Calculated properties

formula  symmetry  functional  remark  result
orthorhombic Cs2 F3 I1 Pd1  Amm2  hybrid DFT (HSE06)  -  unit cell volume (Z = 2) 388.4 Å³
stannite Cu2ZnGeTe4  -  DFT-PBEsol  -  unit cell volume (16 atoms) 424.9 Å³
orthorhombic Hg1 Mn3 S3 Te1  Pmm2  SevenNet-0 (machine-learned potential)  not the ground state  unit cell volume 204.3 Å³; number of atoms in the cell 8
tetragonal terbium titanium silicide (TbTiSi)  P4/nmm  DFT-PBEsol  -  unit cell volume 120.2 Å³; number of atoms in the cell 6; volume per atom 20.04 Å³
Ga4As2PBi  P-42m  HSEsol  -  unit cell volume (8 atoms) 188.3 Å³
orthorhombic calcium vanadium oxide (Ca3V2O7)  Cmc21  r²SCAN+U  -  unit cell volume 554.4 Å³; number of atoms in the cell 48
orthorhombic potassium lithium aluminum phosphide (K2LiAlP2)  Ibam  r²SCAN+rVV10  -  unit cell volume (Z = 4) 543.1 Å³; volume per atom 22.63 Å³
monoclinic titanium hafnium tantalum oxide (TiHf2TaO8)  P2  MACE-MPA-0 (machine-learned potential)  -  unit cell volume (12 atoms) 160.7 Å³
tetragonal Ag-Au-In-Pb compound Ag2AuIn4Pb2  I4/mmm  DFT (r2SCAN)  -  unit cell volume (Z = 2) 459.2 Å³
K3TlF4  Pm-3m  PET-MAD-S 1.6 (machine-learned potential)  -  unit cell volume 157.3 Å³; number of atoms in the cell 8
cadmoselite (cadmium selenide)  -  DFT (r2SCAN)  -  unit cell volume 115.5 Å³; number of atoms in the cell 4
TiP2  I4/mcm  DFT-PBEsol  -  unit cell volume 175.0 Å³; number of atoms in the cell 12
tetragonal Co1 Fe1 Ga2 Ir2 Mn2  P-4m2  hybrid DFT (HSE06)  -  unit cell volume 110.4 Å³; number of atoms in the cell 8; volume per atom 13.81 Å³
trigonal C2 P2 Ti1 V3  P3m1  DFT (r2SCAN)  -  unit cell volume 90.94 Å³; number of atoms in the cell 8
rhombohedral sodium rubidium thallium bromide (NaRb2TlBr6)  R-3  r²SCAN+rVV10  -  unit cell volume (hexagonal axes) 1003 Å³; number of formula units Z 3
monoclinic Mg1 S4 Si1  C2/m  r²SCAN+rVV10  -  unit cell volume (Z = 4) 579.4 Å³
rock-salt CaO  Fm-3m  optB88-vdW  -  unit cell volume 111.8 Å³; number of atoms in the cell 8; volume per atom 13.97 Å³
LiErO2  I41/amd  DFT (r2SCAN)  -  unit cell volume (16 atoms) 196.3 Å³
monoclinic Mg-Cu-Ag-Al compound Mg2CuAgAl2  C2/m  optB86b-vdW  -  unit cell volume 203.1 Å³; number of formula units Z 2; volume per atom 16.92 Å³
monoclinic Al2 Au2 Se3 Te1  C2  OFR2  -  unit cell volume 399.7 Å³; number of formula units Z 2
D019 yttrium trialuminide  P63/mmc  DFT-PBEsol  -  unit cell volume (8 atoms) 153.4 Å³
orthorhombic Ti-Ta-Nb-Al compound TiTaNbAl9  Fmm2  DFT (LDA)  -  unit cell volume 735.0 Å³; number of formula units Z 4
orthorhombic Sr-Mg-In compound SrMgIn3  F222  DFT (r2SCAN)  -  unit cell volume 558.7 Å³; number of atoms in the cell 20
tetragonal gallium(III) phosphide  P42/mnm  DFT-PBEsol  -  unit cell volume 169.6 Å³; number of formula units Z 4
trigonal zirconium cobalt phosphide (ZrCo2P2)  P-3m1  hybrid DFT (HSE06)  -  unit cell volume 68.12 Å³; number of formula units Z 1
monoclinic Ag-Cu-Ni-Sn compound Ag3Cu2NiSn2  Pm  DFT-PBE  -  unit cell volume 134.0 Å³; number of formula units Z 1
trigonal tungsten rhenium oxide (WRe2O8)  P-3m1  rVV10  -  unit cell volume (11 atoms) 171.8 Å³
tetragonal Ru2 Ta1 Ti2 V2 Zr1  P-4m2  r²SCAN+D3(BJ)  -  unit cell volume (Z = 1) 125.5 Å³
Cr2Co  I4/mmm  DFT-PBEsol  -  unit cell volume (Z = 2) 64.56 Å³; volume per atom 10.76 Å³
NbRu2Al  Fm-3m  PET-OMat-S (machine-learned potential)  -  unit cell volume 238.0 Å³; number of formula units Z 4
tetragonal Fe-Al-Sn compound Fe6AlSn  P4/mmm  WC  -  unit cell volume (8 atoms) 98.18 Å³
hexagonal Fe2 S1 Se1  P-6m2  DFT (r2SCAN)  -  unit cell volume (4 atoms) 66.24 Å³